Calculated properties

Calculations on Ag3Pd4Sn (space group I4/mmm) with r²SCAN yield a plasma frequency of 5.93 eV, a vF,rms of 8.92 ×10⁵ m/s, a ρλ of 12.9 ×10⁻¹⁶ Ω m², an ωp,min of 5.32 eV, a largest principal plasma frequency of 6.21 eV and a figure of merit ρλ along the optimal transport axis of 11.4 ×10⁻¹⁶ Ω m².
With r2SCAN+U+rVV10, we obtain for the (010) surface of Cu2TaO4 (space group P-1) a VBM depth below vacuum of 5.7 eV.
With SevenNet-l3i5 (machine-learned potential), we obtain for BeHg4S3Te2 (space group R3m) a frequency of the lowest Γ-point optical mode (negative values denote imaginary frequencies) of -77.72 cm-1.
With r2SCAN+rVV10, we obtain for Br2ClNY2 (space group C2/m) (evaluated at temperature T = 600 K) a κ-weighted median phonon group velocity for transport along the least conductive direction of 1.3 km s⁻¹ and a median relaxation time τ of the heat carriers in the most thermally resistive direction of 11 ps.
Calculations on NaInAsH (space group P63mc) with DFT-LDA (remark: without LO-TO splitting) yield a highest phonon wavenumber at q = 0 (without LO–TO splitting) of 1495 cm-1.
Calculations on BaCaGa4O8 (space group P-31m) with r²SCAN yield an O 2p PDOS per atom integrated over occupied states of 5.1 and a centre of gravity of the occupied O 2p states with respect to the top of the valence band of -1.92 eV.
With r²SCAN, we obtain for Ga2Nb3 (space group P4/mbm) an electron-phonon resistivity at 300 K of 19 uOhm cm.
Calculations on Cu4AgZn8 (space group I4/mmm) with r²SCAN yield a real part of the dielectric function at 633 nm of -24 and an ε2 at 633 nm of 30.